DFT results

| formula | space group | method | plasma frequency [eV] | rms Fermi velocity [×10⁵ m/s] | resistivity times mean free path [×10⁻¹⁶ Ω m²] | lowest plasma frequency [eV] | highest plasma frequency [eV] | resistivity times mean free path along best axis [×10⁻¹⁶ Ω m²] |
|---|---|---|---|---|---|---|---|---|
| ScGa6Al2 | P21/c, No. 14 | r2SCAN | 4.94 | 7.05 | 15.3 | 4.30 | 5.34 | 13.2 |